r²SCAN predicts that ScMg2 (P6/mmm, hexagonal) has a λ_dip (reflectance) of 400 nm and a R at the reflectance dip of 30 %.

r²SCAN gives Ti4CN2 (Cmcm, orthorhombic) a partial DOS of Ti 3d states at EF per eV and Ti atom of 0.42, a partial DOS of C 2p states at EF per eV and C atom of 0.035 and a partial DOS of N 2p states at EF per eV and N atom of 0.051.